According to r²SCAN+rVV10, Mg4 Se1 Te3 (P-4m2, no. 115) has a formation energy of -1.12 eV per atom.

According to r2SCAN, the (210) facet of Ge13 Os4 Pr3 (Pm-3n, no. 223) has a surface energy of 1.11 J/m².

At the r2SCAN level, Hf1 O8 Sr4 Ti1 (Pbam, no. 55) shows a density of 5.85 g/cm³, an energy above competing phases of 102 meV/atom and a cohesive energy of 6.23 eV/atom.

According to r2SCAN, the (021) facet of Ba1 N2 V1 (Cmce, no. 64) (outermost layer VN2, subsurface BaV) has an outer atoms move out from slab middle (V) of -0.20 Å and an outer atoms move out from slab middle (N) of -0.49 Å.